Simulation summary

Within DFT-r2SCAN, the (010) surface of SrZn2F6 (space group C2/m) (ending in SrZn2F6 over SrZn2F6, from the bulk band edges) is found to have a surface ionization energy of 7.55 eV.

ThAl₃ (space group #194) was studied in DFT-r2SCAN, where its elastic constant (C11) equals 128 GPa, its elastic constant (C12) equals 74.2 GPa, its elastic constant (C13) equals 59.3 GPa, its elastic constant (C33) equals 164 GPa and its elastic constant (C44) equals 77.2 GPa.

Within r²SCAN with spin–orbit coupling, Sb₂TeSe₂ (space group #160) (remark: The undoped crystal's own electrons and holes change the coefficient by 10 μV/K or more up to 10¹⁹ per cm³ at 600 K and up to 10²⁰ at 900 K, and the second set's often at heavier doping and lower temperature too. Those values hang on the gap, and on giving electrons and holes the same relaxation time. r2SCAN usually makes a gap too narrow. HSE06 gives these bands a gap of 0.32 eV) is found to have a undoped Seebeck coefficient (900 K) of 50 μV/K.

Within r²SCAN+U, CrGeVO₆ (space group #102) (at 600 K) is found to have a frequency below which heat is carried (50%) of 113 cm-1 and a frequency below which heat is carried (90%) of 328 cm-1.

Within r²SCAN+rVV10, Ho₆MnTe₂ (space group #189) is found to have a vibrational free energy (50 K) of 18 meV/atom, a vibrational free energy (100 K) of 10 meV/atom, a vibrational free energy (200 K) of -19 meV/atom, a vibrational free energy (298 K) of -60 meV/atom, a vibrational free energy (600 K) of -230 meV/atom and a vibrational free energy (1000 K) of -516 meV/atom.

Within DFT-r2SCAN, LaCu₂Zn (space group #62) is found to have a mean Bader basin volume (La) of 22.1 Å³, a mean Bader basin volume (Cu) of 16.6 Å³ and a mean Bader basin volume (Zn) of 18.1 Å³.

Within r²SCAN+rVV10, a cubic tantalum nitride (100)/orthorhombic magnesium heptaboride (010) stack (remark: this method failed a lab check: work of separation) is found to have a work of separation of 1.90 J/m².

YP₅ (yttrium pentaphosphide) (space group #11) (at 600 K) was studied in DFT-r2SCAN, where its lattice thermal conductivity equals 4.4 W/(m K), its isotopically pure lattice thermal conductivity equals 4.4 W/(m K), its lattice thermal conductivity in 100 nm grains equals 3.2 W/(m K), its lattice thermal diffusivity equals 2.3 mm²/s, its isochoric heat capacity equals 1.94 MJ/(m³ K) and its heat capacity weighted anharmonic linewidth percent of frequency equals 2.0.